Simulation summary

When rock-salt InN is calculated with r²SCAN+SOC, the unit cell volume is 100.8 Å³, the number of atoms in the cell is 8 and the volume per atom is 12.61 Å³. We ran vdW-DF3-opt2 on Ti3In3Al2 (space group P-62m) and found that its unit-cell volume is 147.3 Å³ and its number of atoms in the cell is 8. When Ca3MgO4 (space group Cmmm) is calculated with DFT (r2SCAN), the unit cell volume (16 atoms) is 203.4 Å³. We ran DFT-PBEsol on MgZn2Se2Te (space group P3m1) and found that its unit cell volume (Z = 1) is 153.4 Å³ and its volume per atom is 25.57 Å³. We ran DFT-PBE on YTaO4 (space group P-4m2) and found that its volume of the unit cell is 69.78 Å³, its number of formula units Z is 1 and its volume per atom is 11.63 Å³. When Y4Ag (space group I4/mmm) is calculated with DFT (r2SCAN), the unit-cell volume (Z = 2) is 296.9 Å³. We ran MACE-MPA-0 (machine-learned potential) on LiZrNbCu (space group Pmm2) and found that its volume of the conventional unit cell (Z = 2) is 133.3 Å³. We ran PET-OMat-S (machine-learned potential) on Li3Ga2 (space group R-3m) and found that its cell volume V (hexagonal axes) is 226.9 Å³ and its number of formula units Z is 3. When Fe2Ir (space group P-3m1) is calculated with DFT (r2SCAN), the unit-cell volume (6 atoms) is 78.18 Å³. When SbAsN2O2 (space group P1) is calculated with SevenNet-l3i5+D3(BJ) (machine-learned potential), the unit cell volume (Z = 1) is 101.3 Å³. We ran r²SCAN+rVV10 on Lu7Mn9Te32 (space group P4mm) and found that its cell volume is 1437 Å³, its number of atoms in the cell is 48 and its volume per atom is 29.94 Å³. We ran rev-vdW-DF2 on In3GaTe3S (space group Cm) and found that its unit cell volume (16 atoms) is 516.5 Å³. We ran DFT-PBEsol on AlVAs2Br2 (space group I-4m2) (remark: doubtful) and found that its unit cell volume is 264.3 Å³ and its number of formula units Z is 2. We ran DFT-PBEsol on Ra2BiSb3O12 (space group C2) and found that its volume of the unit cell (36 atoms) is 603.0 Å³. We ran PET-MAD-S 1.6 (machine-learned potential) on TlNaPb2I6 (space group P4/mmm) and found that its unit cell volume is 495.9 Å³ and its number of formula units Z is 1. When YRu3GaBi (space group P-6m2) is calculated with SevenNet-l3i5 (machine-learned potential), the unit-cell volume (6 atoms) is 115.3 Å³. We ran DFT (r2SCAN) on NaLi2VSi4O12 (space group P21) and found that its cell volume is 444.4 Å³, its number of formula units Z is 2 and its volume per atom is 11.11 Å³. When Sm4MnFe3O12 (space group P21/c) is calculated with hybrid DFT (HSE06), the volume of the conventional unit cell (Z = 2) is 464.8 Å³ and the volume per atom is 11.62 Å³. When AmZr7O16 (space group P1) is calculated with DFT (r2SCAN), the unit cell volume is 290.6 Å³ and the number of formula units Z is 1. We ran r²SCAN+rVV10 on NpSb2O6 (space group C2/m) and found that its unit cell volume is 264.4 Å³, its number of atoms in the cell is 18 and its volume per atom is 14.69 Å³. When TiGeO4 (space group Cmmm) is calculated with r²SCAN+D3(BJ)-ATM, the unit-cell volume is 118.0 Å³ and the number of atoms in the cell is 12. When Cs2SnI4Br2 (space group I4/mmm) is calculated with r²SCAN+rVV10, the unit cell volume (18 atoms) is 734.0 Å³. We ran DFT (r2SCAN) on KF (space group Fm-3m) and found that its unit cell volume is 150.4 Å³ and its number of formula units Z is 4. We ran DFT-PBEsol on Ti3HfO (space group Pm-3m) and found that its volume of the unit cell is 73.04 Å³ and its number of atoms in the cell is 5.